Calculated properties

LiMg intermetallic (space group P4/mmm) / vdW-DF / volume of the unit cell (Z = 1): 41.44 Å³
AlGa4PAs4 (space group R3m) / HSE / volume of the unit cell (hexagonal axes): 672.7 Å³ / number of formula units Z: 3
Ta2Nb2Ir5 intermetallic (space group Immm) / MACE-MPA-0 (machine-learned potential) / volume of the unit cell: 285.8 Å³ / number of formula units Z: 2
Ir2In3 (space group I4/mmm) / r²SCAN / volume of the unit cell (Z = 2): 185.1 Å³